DFT results

GeSe<sub>2</sub> (Ibam), hole carriers by HSE06 + SOC → Seebeck coefficient at 600 K (doping 1e+18 per cm³) 630 μV/K, Seebeck coefficient at 600 K (doping 1e+19 per cm³) 435 μV/K, Seebeck coefficient at 600 K (doping 1e+20 per cm³) 263 μV/K, Seebeck coefficient at 600 K (doping 1e+21 per cm³) 136 μV/K
CaAl<sub>2</sub>Ge<sub>2</sub>O<sub>8</sub> (P-3), conduction electrons by r2SCAN + SOC → Seebeck coefficient at 600 K (doping 1e+18 per cm³) -480 μV/K, Seebeck coefficient at 600 K (doping 1e+19 per cm³) -285 μV/K, Seebeck coefficient at 600 K (doping 1e+20 per cm³) -115 μV/K
copper nitride CuN<sub>3</sub> (I4<sub>1</sub>/amd), conduction electrons by HSE06 + SOC → Seebeck coefficient at 600 K (doping 1e+18 per cm³) -551 μV/K, Seebeck coefficient at 600 K (doping 1e+19 per cm³) -359 μV/K, Seebeck coefficient at 600 K (doping 1e+20 per cm³) -203 μV/K, Seebeck coefficient at 600 K (doping 1e+21 per cm³) -111 μV/K
ScAl<sub>2</sub>CON (R-3m), hole carriers by r2SCAN + SOC (remark: The undoped crystal's own electrons and holes change the coefficient by 10 μV/K or more up to 10¹⁹ per cm³ at 600 K and up to 10²⁰ at 900 K, and the second set's often at heavier doping and lower temperature too. Those values hang on the gap, and on giving electrons and holes the same relaxation time. r2SCAN usually makes a gap too narrow. HSE06 gives these bands a gap of 1.08 eV) → Seebeck coefficient at 600 K (doping 1e+18 per cm³) 260 μV/K, Seebeck coefficient at 600 K (doping 1e+19 per cm³) 343 μV/K, Seebeck coefficient at 600 K (doping 1e+20 per cm³) 183 μV/K, Seebeck coefficient at 600 K (doping 1e+21 per cm³) 30 μV/K
orthorhombic Ga2Se3 (Imm2), holes by HSE06 + SOC → Seebeck coefficient at 600 K (doping 1e+18 per cm³) 634 μV/K, Seebeck coefficient at 600 K (doping 1e+19 per cm³) 436 μV/K, Seebeck coefficient at 600 K (doping 1e+20 per cm³) 241 μV/K, Seebeck coefficient at 600 K (doping 1e+21 per cm³) 71 μV/K
AgBi2RhO6 (R3), electrons by HSE06 + SOC → Seebeck coefficient at 600 K (doping 1e+18 per cm³) -657 μV/K, Seebeck coefficient at 600 K (doping 1e+19 per cm³) -467 μV/K, Seebeck coefficient at 600 K (doping 1e+20 per cm³) -273 μV/K, Seebeck coefficient at 600 K (doping 1e+21 per cm³) -105 μV/K
Bi2(CO3)3 (I213), electrons by r2SCAN + SOC → Seebeck coefficient at 600 K (doping 1e+18 per cm³) -717 μV/K, Seebeck coefficient at 600 K (doping 1e+19 per cm³) -518 μV/K, Seebeck coefficient at 600 K (doping 1e+20 per cm³) -321 μV/K, Seebeck coefficient at 600 K (doping 1e+21 per cm³) -132 μV/K
barium bismuth magnesium oxide Ba<sub>3</sub>Bi<sub>2</sub>MgO<sub>9</sub> (P-3m1), hole carriers by r2SCAN + SOC (remark: The undoped crystal's own electrons and holes change the coefficient by 10 μV/K or more up to 10²¹ per cm³ at 300 K, up to 10²¹ at 600 K and up to 10²¹ at 900 K, and the second set's often at heavier doping and lower temperature too. Those values, of which some even have their sign reversed, hang on the overlap, and on giving electrons and holes the same relaxation time. r2SCAN can close a real gap. HSE06 gives these bands a gap of 0.74 eV) → Seebeck coefficient at 600 K (doping 1e+18 per cm³) -40 μV/K, Seebeck coefficient at 600 K (doping 1e+19 per cm³) -34 μV/K, Seebeck coefficient at 600 K (doping 1e+20 per cm³) 25 μV/K, Seebeck coefficient at 600 K (doping 1e+21 per cm³) 169 μV/K
lanthanum gold tin sulfide La<sub>3</sub>AuSnS<sub>7</sub> (P6<sub>3</sub>), conduction electrons by HSE06 + SOC → Seebeck coefficient at 600 K (doping 1e+18 per cm³) -638 μV/K, Seebeck coefficient at 600 K (doping 1e+19 per cm³) -441 μV/K, Seebeck coefficient at 600 K (doping 1e+20 per cm³) -249 μV/K, Seebeck coefficient at 600 K (doping 1e+21 per cm³) -83 μV/K
La<sub>3</sub>BiO<sub>4</sub>Se<sub>3</sub> (Amm2), hole carriers by HSE06 + SOC → Seebeck coefficient at 600 K (doping 1e+18 per cm³) 730 μV/K, Seebeck coefficient at 600 K (doping 1e+19 per cm³) 532 μV/K, Seebeck coefficient at 600 K (doping 1e+20 per cm³) 334 μV/K, Seebeck coefficient at 600 K (doping 1e+21 per cm³) 136 μV/K
magnesium zinc tin oxide MgZnSnO<sub>4</sub> (Imma), hole carriers by r2SCAN + SOC → Seebeck coefficient at 600 K (doping 1e+18 per cm³) 825 μV/K, Seebeck coefficient at 600 K (doping 1e+19 per cm³) 627 μV/K, Seebeck coefficient at 600 K (doping 1e+20 per cm³) 429 μV/K, Seebeck coefficient at 600 K (doping 1e+21 per cm³) 240 μV/K
Al<sub>2</sub>CO (R-3m), conduction electrons by HSE06 + SOC → Seebeck coefficient at 600 K (doping 1e+18 per cm³) -437 μV/K, Seebeck coefficient at 600 K (doping 1e+19 per cm³) -244 μV/K, Seebeck coefficient at 600 K (doping 1e+20 per cm³) -87 μV/K